DFT results

PBEsol gives CuInLa$_2$Si$_2$ (space group P$\bar{6}$m2) (fixed La$_2$AgCuSi$_2$ cell) (remark: doubtful) a Drude plasma energy ħω_p along the c axis of 2.517 eV and an out-of-plane (c-axis) ρλ product of 17.22 10⁻¹⁶ Ω m².